## (NO2)RuF6 (space group Cmmm)
r2SCAN+rVV10 results
EFG V$_{zz}$ (Ru): -2.57 ×10²¹ V/m²
EFG asymmetry (Ru): 0.34
magnitude of e²qQ/h at the Ru site: 28.6 MHz
max. NQR freq. (Ru): 8.39 MHz
EFG V$_{zz}$ (N): 0.38 ×10²¹ V/m²
EFG asymmetry (N): 0.61

## YPdPb (space group P-62m)
r2SCAN results
G: 40 GPa
E: 105 GPa

## amorphous C$_{76}$H$_{13}$Si$_{11}$ (2.675 g/cm3)
r2SCAN+rVV10 results
remark: a learned potential made the glass
isochoric specific heat capacity from harmonic phonons at 500 K: 1.22 kJ/(kg K)
isochoric specific heat capacity from harmonic phonons at 600 K: 1.38 kJ/(kg K)

## ordered AgBr$_{0.5}$Cl$_{0.5}$ (space group Cmmm), at the lattice parameters of Na$_{2}$BrCl
PBEsol results
remark: without LO-TO splitting
top zone-centre optical mode: 153 cm-1

## CaCu$_{2}$Ga (space group P6$_{3}$/mmc)
r2SCAN results
mean Bader charge on calcium atoms: 1.41 e
mean Bader charge on copper atoms: -0.57 e
mean Bader charge on gallium atoms: -0.28 e

## YHf$_{5}$N$_{6}$ (space group C2/m)
r2SCAN results
G: 166 GPa
E: 410 GPa

## C$_{6}$H$_{4}$N$_{4}$O$_{3}$Zn (space group P2$_{1}$/c), V$_{\mathrm{C}}$, Wyckoff position 4e at (0.32, 0.06, 0.53), chemical potentials fixed by the host's decomposition products
r2SCAN+rVV10 with HSE06 band edges results
energy of formation for net charge +1 with the electron chemical potential at the VBM: -0.52 eV
energy of formation for net charge 0 with the electron chemical potential at the VBM: 0.80 eV
energy of formation for net charge -2 with the electron chemical potential at the VBM: 7.76 eV

## ZrSnS$_{3}$ (space group Pnma), p-type transport
HSE06 + SOC results
thermoelectric power at 600 K and a carrier density of 1e+18 cm⁻³: 590 μV/K
thermoelectric power at 600 K and a carrier density of 1e+19 cm⁻³: 393 μV/K
thermoelectric power at 600 K and a carrier density of 1e+20 cm⁻³: 203 μV/K
thermoelectric power at 600 K and a carrier density of 1e+21 cm⁻³: 53 μV/K

## Ti$_{5}$VNi$_{4}$ (space group Pmma)
r2SCAN results
remark: elastically unstable
theoretical density: 6.34 g/cc

## Ca3MnO4 (space group Pmmm)
HSE06 results
theoretical minimum direct energy gap: 4.43 eV

## MgCrO$_{3}$ (space group P$\bar{1}$)
r2SCAN+U results
G: 95.0 GPa
E: 242 GPa
Poisson's ratio (μ): 0.27
theoretical density: 4.21 g/cc
bulk modulus −V(∂P/∂V): 175 GPa
universal anisotropy factor A$_{U}$: 0.26

## Pt$_{2}$Sn$_{3}$ contact on α-Ga$_{2}$O$_{3}$ (0001)
r2SCAN results
interfacial energy γ: 1.31 J m-2

## LaMgAuGe2 (space group I-4m2)
r2SCAN results
La 5d orbital occupancy per atom: 2.2
La 5d-band center vs. E$_{F}$ (occupied states): -2.86 eV
La 4f orbital occupancy per atom: 0.2
La 4f-band center vs. E$_{F}$ (occupied states): -1.75 eV
Au 5d orbital occupancy per atom: 9.6
Au 5d-band center vs. E$_{F}$ (occupied states): -5.48 eV

## MgZrNi (space group Cmcm)
r2SCAN results
interband ε$_{2}$ at 0.5 eV: 57
interband ε$_{2}$ at 0.75 eV: 47
interband ε$_{2}$ at 1 eV: 34
interband ε$_{2}$ at 1.25 eV: 31
interband ε$_{2}$ at 1.5 eV: 31
interband ε$_{2}$ at 2 eV: 19

## Co$_{3}$Ni$_{4}$Ir (space group C2/m)
r2SCAN + SOC results
μ₀H_a: 4.5 T
κ (magnetic hardness): 1.39
theoretical maximum energy product: 277 kJ/m³
total spin magnetisation (μ₀M_spin): 1.18 T

## BiAl(BO3)2 (space group C2)
r2SCAN results
remark: signs depend on the cell's orientation
linear electrooptic coefficient r61 (ionic term): -3.65 pm/V
linear electrooptic coefficient r63 (ionic term): 1.24 pm/V
linear electrooptic coefficient r41 (ionic term): 1.04 pm/V
linear electrooptic coefficient r12 (ionic term): -2.39 pm/V
linear electrooptic coefficient r22 (ionic term): -2.88 pm/V
linear electrooptic coefficient r43 (ionic term): -1.66 pm/V

## Ca$_{6}$GeO$_{8}$ (space group Fm$\bar{3}$m)
r2SCAN + SOC results
spin-orbit-induced spin splitting in the valence band: 0.00 meV
α (VB spin splitting): 0.00 eV Å
spin-orbit-induced spin splitting in the conduction band: 0.00 meV
CB spin-splitting coefficient α: 0.00 eV Å

## BaAgAuSiTe$_{4}$ (space group C2), p-type transport
HSE06 + SOC results
thermoelectric power at 900 K and a carrier density of 1e+18 cm⁻³: 98 μV/K
thermoelectric power at 900 K and a carrier density of 1e+19 cm⁻³: 280 μV/K
thermoelectric power at 900 K and a carrier density of 1e+20 cm⁻³: 144 μV/K

## Zn3Mo2O9 (space group P21/m), interstitial Ni
the study of a defect (r2SCAN, against HSE06's band edges) results
defect formation energy E$_{f}$ (E$_{F}$ at midgap, most favorable chemical potentials): 1.12 eV
formation energy of the interstitial with the Fermi level at midgap, referenced to the pure element: 0.88 eV

## Ti$_{3}$Ir$_{2}$NiZnAl$_{2}$ (space group Amm2)
PBEsol results
E$_{form}$: -0.71 eV atom⁻¹

## BaMg$_{2}$F$_{6}$ (space group P4/mmm), (112) slab, outermost layer Mg, subsurface 2 F
r2SCAN results
offset of occupied surface levels above the VB edge: 0.74 eV
energy of the lowest unoccupied surface state below the CBM: 0.41 eV
directionally averaged tensile surface stress: -0.6 N/m

## CaBi$_{2}$O$_{5}$ (space group Pbca)
r2SCAN results
conduction-band effective mass: 0.60 mₑ

## Fe$_{3}$AlC (space group R$\bar{3}$m)
r2SCAN results
Fe 3d orbital occupancy per atom: 6.7
Fe 3d-band center vs. E$_{F}$ (occupied states): -2.81 eV
Al 3p orbital occupancy per atom: 2.5
Al 3p-band center vs. E$_{F}$ (occupied states): -3.73 eV
C 2p orbital occupancy per atom: 3.5
C 2p-band center vs. E$_{F}$ (occupied states): -5.60 eV

## Ba4Ga2O7 (space group P21/c), interstitial Ba
HSE06 results
remark: further charges may be stable
charge-state transition level (2+/0) referenced to the VBM: 4.02 eV
charge-state transition level (2+/0) under the CBM: 1.02 eV